Task: estimate the r2SCAN result for NpCeRb2N4 [P2/m, No. 10].
Answer: hole mass (at 15° from [10−1]) 1.1 m_e, hole mass (along b) 3.8 m_e and hole mass (at 7° from [101]) 4.3 m_e

Q: What does PET-OMAD-S+D3(BJ) (machine-learned potential) give for Mo3WS8 [P-6m2, No. 187]?
A: The lowest optical phonon at the zone centre (negative if imaginary) is 25.26 cm⁻¹.

Q: What does SevenNet-0 (machine-learned potential) give for Al5Ni4Ti [P4/mmm, No. 123]?
A: The formation energy is -0.65 eV per atom.

Task: estimate the r2SCAN+SOC result for RhHfP [Pnma, No. 62] (remark: doubtful: it includes the strain energy of another functional's geometry).
Answer: formation energy -1.32 eV per atom

Q: What does r2SCAN+rVV10 give for the (001) surface of KTlMoO4 [C2/m]?
A: The surface energy is 0.32 J/m².

Q: What does r2SCAN give for V5Cr4Zn [P4/mmm]?
A: The resistivity times mean free path along worst axis is 52.9 ×10⁻¹⁶ Ω m².

Q: What does HSE06+SOC give for the InxAl1−xP (x = 0.5625)/InxAl1−xP (x = 0.875) heterojunction, strained to In0.5625Al0.4375P (110)?
A: The hole barrier from the first layer into the second is -0.325 eV, the calculated first layer's gap is 2.202 eV and the calculated second layer's gap is 1.707 eV.

Task: estimate the r2SCAN+SOC result for Ga8Fe4Sc [I4/mmm, No. 139].
Answer: orbital moments (spins along c, Fe) 0.061 μB